Within r2SCAN+SOC, the (1 1 0) surface plane of ordered Mg0.75Zn0.25Au in P4/mmm, No. 123 (4.6 Å film) is found to have a calculated band gap of 0.0 eV.